* Ni₂RhS₄ (Imma, No. 74): r²SCAN bare plasma frequency ω_pl 2.62 eV, root-mean-square Fermi velocity 2.82 ×10⁵ m/s, product of electrical resistivity ρ and carrier mean free path λ 22.1 ×10⁻¹⁶ Ω m², lowest plasma frequency ω_p 2.33 eV, ω_p,max 3.08 eV, product of resistivity and electron mean free path along the most favourable axis 15.9 ×10⁻¹⁶ Ω m²
* Ti₂VB₂ (Immm, No. 71): r²SCAN bare plasma frequency ω_pl 3.29 eV, root-mean-square Fermi velocity 2.92 ×10⁵ m/s, product of electrical resistivity ρ and carrier mean free path λ 14.8 ×10⁻¹⁶ Ω m², lowest plasma frequency ω_p 2.53 eV, ω_p,max 3.88 eV, product of resistivity and electron mean free path along the most favourable axis 10.9 ×10⁻¹⁶ Ω m²
* Ni₂CoS₆ (C2/m, No. 12): r²SCAN+rVV10 bare plasma frequency ω_pl 2.53 eV, root-mean-square Fermi velocity 3.79 ×10⁵ m/s, product of electrical resistivity ρ and carrier mean free path λ 32.9 ×10⁻¹⁶ Ω m², lowest plasma frequency ω_p 1.63 eV, ω_p,max 3.03 eV, product of resistivity and electron mean free path along the most favourable axis 25.3 ×10⁻¹⁶ Ω m²
* CaPd₂Al₉ (I4₁/amd, No. 141): r²SCAN bare plasma frequency ω_pl 3.36 eV, root-mean-square Fermi velocity 4.42 ×10⁵ m/s, product of electrical resistivity ρ and carrier mean free path λ 21.5 ×10⁻¹⁶ Ω m², lowest plasma frequency ω_p 2.83 eV, ω_p,max 4.23 eV, product of resistivity and electron mean free path along the most favourable axis 14.9 ×10⁻¹⁶ Ω m²
* Y₂Ir₃PtSi₄ (P4̄m2, No. 115): r²SCAN bare plasma frequency ω_pl 4.08 eV, root-mean-square Fermi velocity 5.67 ×10⁵ m/s, product of electrical resistivity ρ and carrier mean free path λ 17.1 ×10⁻¹⁶ Ω m², lowest plasma frequency ω_p 2.41 eV, ω_p,max 4.70 eV, product of resistivity and electron mean free path along the most favourable axis 12.9 ×10⁻¹⁶ Ω m²
* La₆CoRh₂Au (R3, No. 146): r²SCAN bare plasma frequency ω_pl 2.07 eV, root-mean-square Fermi velocity 2.33 ×10⁵ m/s, product of electrical resistivity ρ and carrier mean free path λ 30.6 ×10⁻¹⁶ Ω m², lowest plasma frequency ω_p 1.96 eV, ω_p,max 2.27 eV, product of resistivity and electron mean free path along the most favourable axis 24.9 ×10⁻¹⁶ Ω m²
* CoVSe₄ (Cm, No. 8): r²SCAN+rVV10 bare plasma frequency ω_pl 1.33 eV, root-mean-square Fermi velocity 3.12 ×10⁵ m/s, product of electrical resistivity ρ and carrier mean free path λ 90.8 ×10⁻¹⁶ Ω m², lowest plasma frequency ω_p 0.99 eV, ω_p,max 1.78 eV, product of resistivity and electron mean free path along the most favourable axis 51.7 ×10⁻¹⁶ Ω m²
* Sc₄AsS₂ (Cmcm, No. 63): r²SCAN bare plasma frequency ω_pl 2.14 eV, root-mean-square Fermi velocity 2.49 ×10⁵ m/s, product of electrical resistivity ρ and carrier mean free path λ 28.6 ×10⁻¹⁶ Ω m², lowest plasma frequency ω_p 2.07 eV, ω_p,max 2.28 eV, product of resistivity and electron mean free path along the most favourable axis 23.8 ×10⁻¹⁶ Ω m²
* Ca₂Ni₄GaSi₃ (P4̄m2, No. 115): r²SCAN bare plasma frequency ω_pl 4.76 eV, root-mean-square Fermi velocity 4.79 ×10⁵ m/s, product of electrical resistivity ρ and carrier mean free path λ 10.7 ×10⁻¹⁶ Ω m², lowest plasma frequency ω_p 3.89 eV, ω_p,max 5.14 eV, product of resistivity and electron mean free path along the most favourable axis 8.85 ×10⁻¹⁶ Ω m²
* CaPdBN (P4/nmm, No. 129): r²SCAN bare plasma frequency ω_pl 1.65 eV, root-mean-square Fermi velocity 3.92 ×10⁵ m/s, product of electrical resistivity ρ and carrier mean free path λ 77.3 ×10⁻¹⁶ Ω m², lowest plasma frequency ω_p 0.85 eV, ω_p,max 1.94 eV, product of resistivity and electron mean free path along the most favourable axis 58.5 ×10⁻¹⁶ Ω m²
* Ni2Pd4Zn (C2/m): r²SCAN bare plasma frequency ω_pl 4.47 eV, root-mean-square Fermi velocity 3.57 ×10⁵ m/s, product of electrical resistivity ρ and carrier mean free path λ 12.0 ×10⁻¹⁶ Ω m², lowest plasma frequency ω_p 4.22 eV, ω_p,max 4.90 eV, product of resistivity and electron mean free path along the most favourable axis 10.7 ×10⁻¹⁶ Ω m²
* Ca₂PtCu₃Al₄ (P4̄m2, No. 115): r²SCAN bare plasma frequency ω_pl 5.33 eV, root-mean-square Fermi velocity 6.60 ×10⁵ m/s, product of electrical resistivity ρ and carrier mean free path λ 12.0 ×10⁻¹⁶ Ω m², lowest plasma frequency ω_p 3.70 eV, ω_p,max 5.98 eV, product of resistivity and electron mean free path along the most favourable axis 9.52 ×10⁻¹⁶ Ω m²
* La2Ru12P7 (P-6): r²SCAN bare plasma frequency ω_pl 1.94 eV, root-mean-square Fermi velocity 2.22 ×10⁵ m/s, product of electrical resistivity ρ and carrier mean free path λ 31.6 ×10⁻¹⁶ Ω m², lowest plasma frequency ω_p 1.29 eV, ω_p,max 2.83 eV, product of resistivity and electron mean free path along the most favourable axis 16.0 ×10⁻¹⁶ Ω m²
* Sc₄CuAu₃ (R3̄m, No. 166): r²SCAN bare plasma frequency ω_pl 4.66 eV, root-mean-square Fermi velocity 5.08 ×10⁵ m/s, product of electrical resistivity ρ and carrier mean free path λ 11.9 ×10⁻¹⁶ Ω m², lowest plasma frequency ω_p 4.46 eV, ω_p,max 4.76 eV, product of resistivity and electron mean free path along the most favourable axis 11.6 ×10⁻¹⁶ Ω m²
* La2PdPtSb2 (P3m1): r²SCAN+rVV10 bare plasma frequency ω_pl 1.14 eV, root-mean-square Fermi velocity 2.62 ×10⁵ m/s, product of electrical resistivity ρ and carrier mean free path λ 127 ×10⁻¹⁶ Ω m², lowest plasma frequency ω_p 0.66 eV, ω_p,max 1.31 eV, product of resistivity and electron mean free path along the most favourable axis 98.4 ×10⁻¹⁶ Ω m²
* Y6P2SeS3 (C2/m): r²SCAN bare plasma frequency ω_pl 4.07 eV, root-mean-square Fermi velocity 6.63 ×10⁵ m/s, product of electrical resistivity ρ and carrier mean free path λ 20.7 ×10⁻¹⁶ Ω m², lowest plasma frequency ω_p 3.49 eV, ω_p,max 4.71 eV, product of resistivity and electron mean free path along the most favourable axis 16.2 ×10⁻¹⁶ Ω m²